Calculated properties

According to r2SCAN+SOC, C7H4Cu2N6 (P212121) has a valence-band spin-splitting energy of 0.00 meV and a spin splitting Δ_CB of 0.00 meV.

At the r2SCAN+SOC level, NaYTe4O10 (P42/nbc) shows a valence-band spin-splitting energy of 0.00 meV, a linear-in-k valence-band spin-splitting parameter of 0.00 eV Å, a spin splitting Δ_CB of 0.00 meV and a conduction-band spin-splitting coefficient α of 0.00 eV Å.

According to r2SCAN+SOC, Ba2CaPbSe4 (P2/m) has a valence-band spin-splitting energy of 0.00 meV, a linear-in-k valence-band spin-splitting parameter of 0.00 eV Å, a spin splitting Δ_CB of 0.00 meV and a conduction-band spin-splitting coefficient α of 0.00 eV Å.

At the r2SCAN+SOC level, BiGaGeO5 (C2/c) shows a valence-band spin-splitting energy of 0.00 meV, a linear-in-k valence-band spin-splitting parameter of 0.00 eV Å, a spin splitting Δ_CB of 0.00 meV and a conduction-band spin-splitting coefficient α of 0.00 eV Å.

According to r2SCAN+SOC, β-Li3O4P has a valence-band spin-splitting energy of 0.00 meV and a spin splitting Δ_CB of 0.00 meV.

According to r2SCAN+SOC, C15H18N4O2 (P-1) has a valence-band spin-splitting energy of 0.00 meV, a linear-in-k valence-band spin-splitting parameter of 0.00 eV Å, a spin splitting Δ_CB of 0.00 meV and a conduction-band spin-splitting coefficient α of 0.00 eV Å.

At the r2SCAN+SOC level, MgO3Zn2 (Cc) shows a valence-band spin-splitting energy of 0.00 meV and a spin splitting Δ_CB of 0.00 meV.

At the r2SCAN+SOC level, Mg4STe3 (Pmm2) shows a valence-band spin-splitting energy of 7 meV, a linear-in-k valence-band spin-splitting parameter of 0.24 eV Å and a spin splitting Δ_CB of 0.00 meV.